Calculated properties

## CaIrSn3 (I4mm)
LDA results
conventional cell volume (10 atoms): 242.5 Å³
volume per atom: 24.25 Å³

## NdRh6Sb4 (P-6m2)
r2SCAN results
conventional cell volume (11 atoms): 201.4 Å³
volume per atom: 18.31 Å³

## GaB3Sb3P (R3m)
MACE-MPA-0 (machine-learned potential) results
conventional cell volume (hexagonal axes): 449.6 Å³
number of formula units Z: 3

## Ba4HfZrPb2O12 (I4/mmm)
MACE-MPA-0 (machine-learned potential) results
conventional cell volume: 630.4 Å³
number of atoms in the cell: 40
volume per atom: 15.76 Å³

## BeO (P42/mnm)
PET-OMat-S+D3(BJ) (machine-learned potential) results
conventional cell volume (8 atoms): 57.30 Å³

## CaPd2SiP (I4mm)
PBEsol results
conventional cell volume: 165.9 Å³
number of atoms in the cell: 10
volume per atom: 16.59 Å³

## Ni7Ti9O24 (P1)
r2SCAN+U results
conventional cell volume: 408.4 Å³
number of formula units Z: 1

## C4H6NiO6 (P21/c)
r2SCAN+U+rVV10 results
conventional cell volume (34 atoms): 291.4 Å³

## T′-lanthanum cuprate
PET-OMAD-S (machine-learned potential) results
conventional cell volume (14 atoms): 198.7 Å³

## LaYb (Pm-3m)
r2SCAN results
conventional cell volume: 73.10 Å³
number of formula units Z: 1

## Pb3SnS3Se (R3m)
HSE06 results
conventional cell volume (hexagonal axes): 641.8 Å³
number of formula units Z: 3

## ilmenite-type ZnSiO3 (R-3)
PET-OMat-S (machine-learned potential) results
conventional cell volume (hexagonal axes): 280.3 Å³
number of formula units Z: 6